First-principles data

Task: estimate the r2SCAN+rVV10 result for Ba₂YAg₅Se₆ (C2/m) (calculated at 300 K).
Answer: a-axis lattice thermal conductivity 0.55 W/m·K, lattice thermal conductivity along [010] 0.65 W/m·K and lattice thermal conductivity along the c axis 0.53 W/m·K

Q: What does BEEF-vdW give for Rh2As2TeSe (P21)?
A: The mean atomic volume is 20 Å^3/atom.

Q: What does DFT-r2SCAN give for Sc₂VRu₅B₂ (P4/mbm)?
A: The ω_p is 3.80 eV, the root-mean-square Fermi velocity is 3.40 ×10⁵ m/s, the electrical resistivity times electron MFP is 12.9 ×10⁻¹⁶ Ω m², the minimum plasma frequency is 2.65 eV, the largest principal plasma frequency is 5.41 eV and the ρ × λ (best axis) is 6.84 ×10⁻¹⁶ Ω m².

Q: What does a search for surface states (r2SCAN) give for Ag2MoO4 (Fd-3m) (face: (1 1 0))?
A: The theoretical total extent of surface states into the band gap is 0.29 eV, the theoretical energy by which filled surface states extend into the bandgap is 0.18 eV and the theoretical extension of empty surface states into the gap from the conduction band edge is 0.11 eV.

Task: estimate the r2SCAN+rVV10 result for WTeSe (P6̄m2) (calculated at 300 K).
Answer: cutoff frequency for 50% of the phonon heat transport in 100 nm grains 73 1/cm and cutoff frequency for 90% of the phonon heat transport in 100 nm grains 111 1/cm

Q: What does DFT-r2SCAN give for PuMo₂Si₂C (P4/mmm)?
A: The net magnetization is 0.0 Bohr magnetons per atom.

Task: estimate the DFT-HSE06 result for NbRuIrCo (Pmmm) (P = 3 GPa).
Answer: wavenumber of the lowest-lying optical phonon at the Brillouin zone centre (negative if imaginary) 155.8 1/cm

Task: estimate the DFT-r2SCAN result for Fe₂N (P1̄) (remark: metallic, and in good metals electrons carry most of the heat).
Answer: B/G 2.18, speed of longitudinal sound waves 6.34 km s⁻¹, transverse elastic wave velocity v_t 3.38 km s⁻¹, average sound velocity 3.78 km s⁻¹, T_D 518 K and κ_L,min 1.5 W/m·K